Calculated properties

Within r²SCAN, intermetallic Zr5Sn4 (P6_3/mcm) is found to have a mean interband ε2 from 800 to 2500 nm of 27.
Within r²SCAN, calcium zinc germanide (CaZnGe) (Pnma) is found to have a mean interband ε2 from 800 to 2500 nm of 8.3.
calcium ruthenium carbide (Ca2Ru2C3) (P2_1/c) was studied in r²SCAN, where its mean interband ε2 from 800 to 2500 nm equals 17.
Within r²SCAN, Pd5Au2Bi (I4/mmm) is found to have a mean interband ε2 from 800 to 2500 nm of 48.
Within r²SCAN, intermetallic TbPtSn (Pnma) is found to have a mean interband ε2 from 800 to 2500 nm of 23.
Within r²SCAN+rVV10, La2Sc2Sb2P (I4/mmm) is found to have a mean interband ε2 from 800 to 2500 nm of 16.
Within r²SCAN, intermetallic FeCoGaAl (Pmmm) is found to have a mean interband ε2 from 800 to 2500 nm of 23.
intermetallic Ti2RhAl (I4/mmm) was studied in r²SCAN, where its mean interband ε2 from 800 to 2500 nm equals 48.